Within r2SCAN, Ra2La2Cu2Ti2O11 in P4/mmm is found to have an electron density-of-states effective mass of 2.0 m0, a CB effective density of states at room temperature of 6.9e+19 cm⁻³, a CB1–CB2 separation within the CBM spin channel of 0.00 eV, a hole effective mass mh* of 0.59 m0, a hole density-of-states effective mass of 2.6 m0 and a 300 K effective density of valence-band states NV of 1e+20 cm⁻³.

Within r²SCAN+U, Mg14AlCrO16 in Pmmm is found to have an electron density-of-states effective mass of 0.73 m0, a CB effective density of states at room temperature of 1.6e+19 cm⁻³, a CB1–CB2 separation within the CBM spin channel of 2.03 eV, a hole effective mass mh* of 9.0 m0, a hole density-of-states effective mass of 11 m0 and a 300 K effective density of valence-band states NV of 9e+20 cm⁻³.

CsLi2TeI in I4mm was studied in r²SCAN+rVV10, where its electron density-of-states effective mass equals 0.44 m0, its CB effective density of states at room temperature equals 7.2e+18 cm⁻³, its energy separation between the two lowest conduction bands equals 0.52 eV, its hole effective mass mh* equals 1.6 m0, its hole density-of-states effective mass equals 8.0 m0 and its 300 K effective density of valence-band states NV equals 5.6e+20 cm⁻³.

Within r²SCAN+rVV10, Pb2GeI6 in R-3m is found to have an electron density-of-states effective mass of 0.65 m0, a CB effective density of states at room temperature of 1.3e+19 cm⁻³, an energy separation between the two lowest conduction bands of 0.60 eV, a hole effective mass mh* of 1.9 m0, a hole density-of-states effective mass of 1.7 m0 and a 300 K effective density of valence-band states NV of 5.5e+19 cm⁻³.

Within r²SCAN+rVV10, MoTeS in R3m is found to have an electron density-of-states effective mass of 2.3 m0, a CB effective density of states at room temperature of 8.5e+19 cm⁻³, an energy separation between the two lowest conduction bands of 0.79 eV, a hole effective mass mh* of 0.97 m0, a hole density-of-states effective mass of 1.0 m0 and a 300 K effective density of valence-band states NV of 2.6e+19 cm⁻³.

Within r²SCAN+rVV10, Cs2KAu3As2 in R-3m is found to have an electron density-of-states effective mass of 0.76 m0, a CB effective density of states at room temperature of 1.7e+19 cm⁻³, an energy separation between the two lowest conduction bands of 0.33 eV, a hole effective mass mh* of 0.97 m0, a hole density-of-states effective mass of 3.5 m0 and a 300 K effective density of valence-band states NV of 1.7e+20 cm⁻³.

YFeF6 in Fm-3m was studied in r²SCAN+U, where its electron density-of-states effective mass equals 35 m0, its CB effective density of states at room temperature equals 5.2e+21 cm⁻³, its CB1–CB2 separation within the CBM spin channel equals 0.00 eV, its hole effective mass mh* equals 24 m0, its hole density-of-states effective mass equals 28 m0 and its 300 K effective density of valence-band states NV equals 3.7e+21 cm⁻³.

BaAg2SiSe2S2 in C2 was studied in r²SCAN+rVV10, where its electron density-of-states effective mass equals 0.26 m0, its CB effective density of states at room temperature equals 3.4e+18 cm⁻³, its energy separation between the two lowest conduction bands equals 1.42 eV, its hole effective mass mh* equals 0.42 m0, its hole density-of-states effective mass equals 0.42 m0 and its 300 K effective density of valence-band states NV equals 6.9e+18 cm⁻³.